Calculations on Cu2CoO2 (#66) (start: HSE06) with G₀W₀@HSE06 yield a band gap by G0W0 from HSE06 of 3.03 eV, a least direct gap within one spin by G0W0 from HSE06 of 3.03 eV, a splitting of the conduction edge between the spins by G0W0 from HSE06 of 0.00 eV and a splitting of the valence edge between the spins by G0W0 from HSE06 of 0.00 eV.